Ni3Ba2F10 (C2/m, #12) (temp. 300 K) was studied in r2SCAN+U, where its κL along a in a single 100 nm grain equals 1.3 W m-1 K-1, its lattice thermal conductivity along the b axis within a single 100 nm grain equals 1.5 W m-1 K-1 and its grain-interior phonon thermal conductivity parallel to c at 100 nm grain size equals 1.1 W m-1 K-1.
La2SiO4Se (Pbcm, #57) (temp. 600 K) was studied in DFT-r2SCAN, where its κL along a in a single 100 nm grain equals 1.1 W m-1 K-1, its lattice thermal conductivity along the b axis within a single 100 nm grain equals 1.3 W m-1 K-1 and its grain-interior phonon thermal conductivity parallel to c at 100 nm grain size equals 1.1 W m-1 K-1.